{"compound": "KRbTe2Tl2", "space_group": "P-3m1", "method": "r2SCAN+rVV10", "average Bader volume of Rb [Å³]": 28.8, "average Bader volume of K [Å³]": 21.7, "average Bader volume of Tl [Å³]": 33.7, "average Bader volume of Te [Å³]": 48.5}
{"compound": "Pt3BiSbSe2", "space_group": "C2/m", "method": "r²SCAN", "average Bader volume of Pt [Å³]": 20.8, "average Bader volume of Bi [Å³]": 24.8, "average Bader volume of Sb [Å³]": 20.5, "average Bader volume of Se [Å³]": 23.6}
{"compound": "Ca3MgSn12", "space_group": "P4/mmm", "method": "r²SCAN", "average Bader volume of Ca [Å³]": 14.5, "average Bader volume of Mg [Å³]": 8.0, "average Bader volume of Sn [Å³]": 30.8}
{"compound": "CoPTa", "space_group": "Pnma", "method": "r²SCAN", "average Bader volume of Ta [Å³]": 12.8, "average Bader volume of Co [Å³]": 10.4, "average Bader volume of P [Å³]": 14.4}
{"compound": "Ta4Rh2N", "space_group": "Fd-3m", "method": "r²SCAN", "average Bader volume of Ta [Å³]": 14.1, "average Bader volume of Rh [Å³]": 18.6, "average Bader volume of N [Å³]": 10.3}
{"compound": "Ta5W4Zn", "space_group": "P4/mmm", "method": "r²SCAN", "average Bader volume of Ta [Å³]": 15.0, "average Bader volume of W [Å³]": 19.0, "average Bader volume of Zn [Å³]": 15.0}
{"compound": "F6IS6Sb", "space_group": "P2/c", "method": "r2SCAN+rVV10", "average Bader volume of Sb [Å³]": 8.2, "average Bader volume of S [Å³]": 22.8, "average Bader volume of I [Å³]": 36.9, "average Bader volume of F [Å³]": 16.5}
{"compound": "C17H12Cl5N4Re", "space_group": "P-1", "method": "r2SCAN+rVV10", "average Bader volume of Re [Å³]": 12.1, "average Bader volume of C [Å³]": 10.5, "average Bader volume of N [Å³]": 12.7, "average Bader volume of H [Å³]": 6.3, "average Bader volume of Cl [Å³]": 30.7}
{"compound": "NbIrSi", "space_group": "P21/m", "method": "r²SCAN", "average Bader volume of Nb [Å³]": 13.3, "average Bader volume of Ir [Å³]": 19.7, "average Bader volume of Si [Å³]": 11.5}
{"compound": "C9H5ClFNO2S", "space_group": "P21/c", "method": "r2SCAN+rVV10", "average Bader volume of F [Å³]": 14.9}
{"compound": "In2Se3", "space_group": "P-3m1", "method": "r2SCAN+rVV10", "average Bader volume of In [Å³]": 17.2, "average Bader volume of Se [Å³]": 31.6}
{"compound": "La5N4F", "space_group": "Immm", "method": "r²SCAN", "average Bader volume of La [Å³]": 20.9, "average Bader volume of N [Å³]": 16.6, "average Bader volume of F [Å³]": 13.1}
{"compound": "Au2Bi2PtSn2", "space_group": "C2/m", "method": "r²SCAN", "average Bader volume of Pt [Å³]": 24.4, "average Bader volume of Au [Å³]": 24.7, "average Bader volume of Sn [Å³]": 20.5, "average Bader volume of Bi [Å³]": 28.0}
{"compound": "CuNbSi", "space_group": "Pnma", "method": "r²SCAN", "average Bader volume of Nb [Å³]": 14.3, "average Bader volume of Cu [Å³]": 12.5, "average Bader volume of Si [Å³]": 15.0}
{"compound": "MgGa2Se4", "space_group": "I-4", "method": "r2SCAN+rVV10", "average Bader volume of Mg [Å³]": 6.9, "average Bader volume of Ga [Å³]": 14.6, "average Bader volume of Se [Å³]": 34.9}
{"compound": "Al2GeO4", "space_group": "Ama2", "method": "r²SCAN", "average Bader volume of Al [Å³]": 3.6, "average Bader volume of Ge [Å³]": 20.2, "average Bader volume of O [Å³]": 17.2}